DFT results

YNiSi (Pnma, orthorhombic) | r²SCAN | isochoric heat capacity (50 K) 16.8 J/(mol K) | isochoric heat capacity (100 K) 42.6 J/(mol K) | isochoric heat capacity (200 K) 63.3 J/(mol K) | isochoric heat capacity (298 K) 69.0 J/(mol K) | isochoric heat capacity (600 K) 73.2 J/(mol K) | isochoric heat capacity (1000 K) 74.4 J/(mol K)